Simulation summary

DFT (r2SCAN) run on ZnVZr₂N in P4/mmm finished: principal component of the electric field gradient at the nitrogen site = -1.63 ×10²¹ V/m², electric field gradient asymmetry η at the nitrogen nucleus = 0.00, magnitude of C_Q(N) = 0.805 MHz, frequency of the uppermost N NQR line = 0.604 MHz
r2SCAN-L run on TaMo3Se8 in Pm, sheet, 2 layers finished: work function φ = 5.4 eV
DFT (r2SCAN) run on amorphous Ni57Fe33B10 (remark: a learned potential made the glass) finished: harmonic specific heat at 500 K = 0.452 kJ/(kg K), harmonic specific heat at 600 K = 0.458 kJ/(kg K)
r2SCAN+rVV10 run on Si₄O₇Te in Cm finished: shear modulus G = 22 GPa, E-modulus = 50 GPa
DFT (r2SCAN) run on Al₂ZnSc₂ in C2/m finished: elastic stiffness constant C11 = 163 GPa, elastic stiffness constant C12 = 50.1 GPa, elastic stiffness constant C13 = 33.5 GPa, elastic stiffness constant C22 = 145 GPa, elastic stiffness constant C23 = 63.9 GPa, elastic stiffness constant C33 = 135 GPa
PBEsol with spin–orbit coupling run on Pd5SnP in P4/mmm finished: plasma frequency along the a axis = 4.3 eV, c-axis plasma frequency = 4.7 eV
DFT (r2SCAN) run on La2Sn5Ge in I4mm finished: ε_2 at 3 eV excluding the intraband (Drude) term = 14, ε_2 at 5 eV excluding the intraband (Drude) term = 6.3
r2SCAN+U run on MoDySr₂O₆ in P2₁/c finished: fully spin-polarised energy range at the top of the valence band = 1.85 eV, spin splitting between the conduction band edges = 0.54 eV
optB88-vdW run on HfSn₂SiO₆ in R3, two-dimensional structure, 4 ML (remark: doubtful) finished: surface ionization potential (IP) = 4.5 eV
DFT (PBEsol) run on Al₄AuPt₅Ca₂ in Cmmm, -0.75% axial strain in the [001] direction finished: softest optical mode frequency at q = 0 (negative if unstable) = 29.79 cm^-1
r2SCAN+rVV10 run on GaOs₄Ge₃ in R3 finished: shear modulus G = 80 GPa, E-modulus = 215 GPa
hybrid DFT (HSE06) run on monoclinic HfO₂, Al replacing Hf neighboring Sr replacing Hf (Al_Hf–Sr_Hf) (remark: the host may rearrange around Al_Hf–Sr_Hf(-1)) finished: net magnetic moment of the defect with charge -1 = 0 Bohr magnetons
r2SCANh run on HfMg₁₆Ge₈Si₇N₃₂ in Cm finished: calculated band gap E_g = 3.9 eV
r2SCAN+rVV10 run on bilayer MoCu2Se4 finished: out-of-plane interlayer force constant per unit area = 56.4 GPa/nm, interlayer shear stiffness = 22.9 GPa/nm, interlayer gap measured between outermost atom centers = 2.569 Å
DFT (PBEsol) run on CuCo₂Ru₃(010) surface in Amm2, film 7.9 angstroms in thickness finished: mean nearest-neighbor separation = 2.458 Å, vertical distance between the film's topmost and bottommost nuclei = 6.492 Å, shortest nearest-neighbor distance = 2.381 Å
r2SCAN+rVV10 run on kurnakovite (MgB₃O₃(OH)₅·5H₂O) finished: valence-band hole effective mass at an angle of 3° to a = 4.9 m₀
DFT (r2SCAN) run on GaCu₂Y₂ in C2/c finished: principal component of the electric field gradient at the gallium site = -0.59 ×10²¹ V/m², electric field gradient asymmetry η at the gallium nucleus = 0.38, magnitude of C_Q(Ga) = 2.45 MHz, frequency of the uppermost Ga NQR line = 1.26 MHz
DFT (r2SCAN) run on CuRh₄Mg₅ in P4/mmm finished: spectral width of the indefinite-permittivity range = 0.00 eV, avg. Im ε_inter for λ from 800 to 2500 nm = 29
r2SCAN+rVV10 run on GaSCl in Pmn2₁, 300 K finished: median group velocity of heat-carrying phonons along the direction of lowest thermal conductivity = 1.1 km s⁻¹, median phonon lifetime (heat-carrying modes, minimum-κ direction) = 14 ps
r2SCAN+rVV10 run on EuCsBr₃(010) surface in Pnma, Br-terminated, with Eu beneath, from the bulk band edges finished: E_vac − E_CBM = 1.6 eV
OFR2 run on monoclinic CrS finished: calculated band gap E_g = 0.0 eV
r2SCAN+rVV10 run on film of palladium (100) on Ba₂HfS₄ (001) finished: shortest film–substrate distance = 2.26 Å, dipole-induced potential shift at the interface = 2.08 eV
DFT (r2SCAN) run on SnAg₁₅Mg₄ in P4/mmm finished: maximum ρλ over the transport axes = 12.3 ×10⁻¹⁶ Ω m²
DFT (r2SCAN) run on CaHfS₃O₁₂ in R3c finished: E_hull = 0.0 meV/atom, cohesive energy = 5.20 eV atom⁻¹, D_calc = 3.09 g cm⁻³, formation energy E_f calculated with spin–orbit coupling (SOC) = -2.175 eV atom⁻¹
DFT (r2SCAN) run on W₈VNb₂ in C2/m finished: minimum vanadium–tungsten bond distance d_min = 2.69 Å, distance between nearest tungsten atoms = 2.70 Å, minimum niobium–tungsten bond distance d_min = 2.75 Å
r2SCAN+rVV10 run on GaNi₃Te₂ in P6₃/mmc finished: ε_2 at 0.5 eV excluding the intraband (Drude) term = 61, ε_2 at 0.75 eV excluding the intraband (Drude) term = 34, ε_2 at 1 eV excluding the intraband (Drude) term = 25, ε_2 at 1.25 eV excluding the intraband (Drude) term = 20, ε_2 at 1.5 eV excluding the intraband (Drude) term = 9.5, ε_2 at 2 eV excluding the intraband (Drude) term = 14
DFT (PBEsol) run on GaV₆Si in Pm3̄ finished: enthalpy of formation = -0.4 eV atom⁻¹
hybrid DFT (HSE06) run on Y₂SrSi₃O₁₀ in P1̄, O monovacancy (V_O), 2i position, fractional coordinates 0.03, 0.71, 0.04 finished: (+2/0) CTL above the VBM = 3.31 eV, (+2/0) CTL below the CBM = 3.51 eV, (0/−1) CTL above the VBM = 6.57 eV, (0/−1) CTL below the CBM = 0.24 eV
DFT (LDA) run on hexaiodobenzene (C₆I₆), ε_biax = -2.25% in the (001) plane finished: m_h* (harmonic average over directions) = 1.465 m₀
DFT (r2SCAN) run on ZnRh₃Y₂ in R3̄m finished: elastic stiffness constant C11 = 216 GPa, elastic stiffness constant C12 = 87.2 GPa, elastic stiffness constant C13 = 104 GPa, elastic stiffness constant C33 = 238 GPa, elastic stiffness constant C44 = 31.4 GPa, elastic stiffness constant C14 = 13.5 GPa
DFT (r2SCAN) run on RhPtCuS₄ in Imma, 600 K finished: single-grain lattice thermal conductivity κ_l (a axis, 100 nm grain) = 4.3 W m⁻¹ K⁻¹, κ_L along b in a single 100 nm grain = 5.3 W m⁻¹ K⁻¹, lattice thermal conductivity along the c axis within a single 100 nm grain = 4.1 W m⁻¹ K⁻¹
DFT (r2SCAN) run on K₂AsS₃ in C2/m finished: aa component of the lattice thermal conductivity tensor at room temperature (BTE with r2SCAN force constants) = 0.80 W m⁻¹ K⁻¹, BTE-calculated b-direction phonon thermal conductivity κ_ph at room temperature in r2SCAN = 1.04 W m⁻¹ K⁻¹, lattice thermal conductivity along the c axis at room temperature (BTE, r2SCAN) = 1.01 W m⁻¹ K⁻¹, phonon mean free path at which the normalized cumulative κ_L reaches 0.5 (BTE with r2SCAN, T = 300 K) = 11.3 nm, average lattice thermal conductivity κ_L at room temperature without isotope scattering (Boltzmann transport equation, r2SCAN) = 0.95 W m⁻¹ K⁻¹, 4ph scattering rate Γ_4ph normalised by the total rate for heat-carrying modes at room temperature (BTE with r2SCAN force constants) = 11.4 %